DFT results

r2SCAN gives titanium ruthenium oxide (TiRuO$_4$) (Cmmm) a bulk modulus B$_0$ of 252 GPa. rev-vdW-DF2 gives rubidium silver oxide (Rb$_{11}$Ag$_3$O$_5$) (R3m) an average volume per atom of 26.8 Å3/atom. r2SCAN predicts that La$_4$In$_3$Ga intermetallic (P4/mmm) has a 450 nm reflectance of 59 %, a 550 nm reflectance of 63 %, a 633 nm reflectance of 58 % and a 650 nm reflectance of 58 %. DD-RSH-CAM predicts that CO$_2$ (Pnma) (at 3 GPa) has a calculated minimum direct band gap of 12.27 eV. HSE06+D3 gives IrScSeS$_2$ (Pnma) a calculated electronic band gap of 1.81 eV. r²SCAN+SOC predicts that mobile holes (h⁺) in indium aluminum fluoride (In$_3$AlF$_6$) (Fmmm) (remark: The undoped crystal's own electrons and holes change the coefficient by 10 μV/K or more up to 10¹⁸ per cm³ at 900 K, and the second set's often at heavier doping and lower temperature too. Those values hang on the gap, and on giving electrons and holes the same relaxation time. r2SCAN usually makes a gap too narrow. HSE06 gives these bands a gap of 1.75 eV) has a peak relaxation-time-normalized power factor at 300 K of 11 ×10¹⁰ W/(m K² s), a peak relaxation-time-normalized power factor at 600 K of 24 ×10¹⁰ W/(m K² s) and a peak relaxation-time-normalized power factor at 900 K of 36 ×10¹⁰ W/(m K² s). r2SCAN predicts that zirconium tin oxide (ZrSnO$_3$) (R3m) has a volumetric mass density of 5.83 g/cm³, a ΔE vs. competing phases of 149 meV/atom and an atomization energy per atom of 6.15 eV per atom. HSE06 predicts that Zr2WTa3 (R-3m) has a lowest optical-branch frequency at the BZ center (negative for an imaginary mode) of 89.06 cm-1. HSE06+SOC gives mobile holes (h⁺) in KIO$_4$ (I4$_1$/a) (remark: The holes are so heavy that they may hop rather than move in bands, which the calculation assumes) a Seebeck coefficient at 600 K and a carrier concentration of 1e+18 cm⁻³ of 903 μV/K, a Seebeck coefficient at 600 K and a carrier concentration of 1e+19 cm⁻³ of 705 μV/K, a Seebeck coefficient at 600 K and a carrier concentration of 1e+20 cm⁻³ of 506 μV/K and a Seebeck coefficient at 600 K and a carrier concentration of 1e+21 cm⁻³ of 308 μV/K. PET-MAD-S 1.6 (machine-learned potential) gives Ni2PdS4 (Cmmm) an average volume per atom of 15.6 Å3/atom. HSE06 predicts that manganese niobium sulfide (MnNb$_2$S$_6$) (C2/m) has a calculated monolayer energy gap of 0.19 eV. r²SCAN on a learned potential's paths gives Mo diffusion via vacancies in A15 Mo$_3$Si (Pm-3n) (path: the easiest that leads in all three directions) an E$_m$ (3D) of 3.23 eV.